Calculated properties

Sc3VFe4 in R-3m, rhombohedral by r2SCAN (remark: doubtful) → unit-cell volume (hexagonal axes) 378.7 Å³, number of atoms in the cell 24, volume per atom 15.78 Å³
NaYS2 in P-3m1, trigonal by SOGGA → unit-cell volume 89.38 Å³, number of formula units Z 1, volume per atom 22.35 Å³
RbKC2 in Pnma by r2SCAN+D3(BJ)-ATM → unit-cell volume 397.4 Å³, number of atoms in the cell 16
Rb2AgVS4 in Fddd, orthorhombic by revTPSS → unit-cell volume 1852 Å³, number of formula units Z 8
YLuPt2Sb2 in P-4m2 by PBEsol → unit-cell volume 136.7 Å³, number of atoms in the cell 6, volume per atom 22.79 Å³
Zn2FeTi2Sb(PO4)6 in P1, triclinic by r2SCAN+U → unit-cell volume (Z = 1) 444.6 Å³, volume per atom 12.35 Å³
La2Pd2Ag in Cmmm, orthorhombic by PBEsol → unit-cell volume 235.3 Å³, number of formula units Z 2
SnGe3Te4 in Pmmm by PET-OMAD-S (machine-learned potential) → unit-cell volume 215.4 Å³, number of formula units Z 1
NiCoCrNbO6 in R3, rhombohedral by r2SCAN+rVV10 → unit-cell volume (hexagonal axes) 306.3 Å³, number of atoms in the cell 30, volume per atom 10.21 Å³
hexagonal La2O3 by LDA → unit-cell volume (Z = 1) 79.06 Å³
AgZn2GaTe4 in I-42m, tetragonal by r2SCAN → unit-cell volume 473.3 Å³, number of formula units Z 2
V5S4 in I4/m, tetragonal by HSE06 → unit-cell volume (Z = 2) 245.6 Å³
KNaNi2O4 in P21/c, monoclinic by r2SCAN+U → unit-cell volume 171.8 Å³, number of formula units Z 2
cubic CaRbF3 by LAK → unit-cell volume (5 atoms) 88.46 Å³
KAgSe in P4/nmm, tetragonal by SG4 → unit-cell volume 151.4 Å³, number of formula units Z 2
VCuSn2 in P4/mmm by N12 (remark: not the ground state; doubtful) → unit-cell volume (4 atoms) 69.44 Å³
HfN in P-6m2, hexagonal by BLYP → unit-cell volume 25.06 Å³, number of formula units Z 1
Nb2O5 in Pmmn, orthorhombic by rev-vdW-DF2 → unit-cell volume (Z = 2) 198.7 Å³, volume per atom 14.19 Å³
InGaAl2P4 in P-4m2 by PET-OMat-S (machine-learned potential) → unit-cell volume 177.1 Å³, number of formula units Z 1, volume per atom 22.14 Å³
Hf2ZrSiO8 in Pmm2, orthorhombic by SevenNet-l3i5 (machine-learned potential) → unit-cell volume 130.0 Å³, number of atoms in the cell 12
Al3P2As in P3m1, trigonal by PBEsol → unit-cell volume (Z = 1) 127.8 Å³, volume per atom 21.31 Å³
NaYCl4 in P2/c, monoclinic by PBE → unit-cell volume 345.5 Å³, number of atoms in the cell 12
In3Ga5Sb8 in Pm, monoclinic by PBE → unit-cell volume 519.0 Å³, number of formula units Z 1
SnSi4Ge in Cm, monoclinic by PET-OMat-S (machine-learned potential) → unit-cell volume (12 atoms) 277.7 Å³
ordered Bi2S1.5Te1.5 in R3m, rhombohedral by MACE-MPA-0+D3(BJ) (machine-learned potential) → unit-cell volume (hexagonal axes) 886.9 Å³, number of atoms in the cell 30
Ni2Cu3Ag3Al2 in Pm, monoclinic by r2SCAN → unit-cell volume (Z = 1) 137.8 Å³
BaFeRhP2 in I-4m2, tetragonal by PBEsol → unit-cell volume 182.9 Å³, number of atoms in the cell 10, volume per atom 18.29 Å³
TiAl in C2/m, monoclinic by EAM (force field) (remark: doubtful: it relaxed to a cell whose proportions differ from the given one's by over 8%) → unit-cell volume 135.3 Å³, number of atoms in the cell 8, volume per atom 16.92 Å³
AgRu7 in Fm-3m, cubic by N12 → unit-cell volume 441.6 Å³, number of formula units Z 4
AEL-type AlPO4 by r2SCAN → unit-cell volume 2167 Å³, number of formula units Z 20
Re3Fe in I4/mmm, tetragonal by r2SCAN → unit-cell volume (8 atoms) 111.7 Å³
fluorite-type NiSi2 by PBE → unit-cell volume 161.4 Å³, number of formula units Z 4